Simulation summary

| crystal | space group | functional | result |
|---|---|---|---|
| orthorhombic Y2TeS2 | Immm | r2SCAN+rVV10 shifted to the HSE06 gap | long-wavelength refractive index 2.48; electronic dielectric constant 6.14; refractive index at 589 nm 2.71; long-wavelength birefringence 0.258; double refraction for 589 nm light 0.391; Abbe number 6.6 |
| rhombohedral SrAl2PbO6 | R32 | HSE06 | calculated energy band gap 0.87 eV |